{"compound": "Li5AsO5", "space_group": "C2/m", "method": "DFT-r2SCAN", "magnetic moment per formula unit [μB]": 0.00}
{"compound": "Ho3Ta5Os8", "space_group": "Pm-3m", "method": "DFT-r2SCAN", "remark": "4f moments left out", "magnetic moment per formula unit [μB]": 0.00}
{"compound": "Sr2Pb2Ti3O10", "space_group": "Imm2", "method": "rev-vdW-DF2", "magnetic moment per formula unit [μB]": 0.00}
{"compound": "Sc5Zr3", "space_group": "Pmn21", "method": "DFT-r2SCAN", "magnetic moment per formula unit [μB]": 0.00}
{"compound": "Mn3Ru4Al", "space_group": "Pmmm", "method": "DFT-r2SCAN", "magnetic moment per formula unit [μB]": 3.34}
{"compound": "PbCuO3", "space_group": "Cc", "method": "DFT-r2SCAN", "magnetic moment per formula unit [μB]": 0.00}
{"compound": "Ge2MoSe2F4", "space_group": "P-6m2", "method": "rev-vdW-DF2", "magnetic moment per formula unit [μB]": 0.00}
{"compound": "Li2CaO2", "space_group": "P-3m1", "method": "BEEF-vdW", "magnetic moment per formula unit [μB]": 0.00}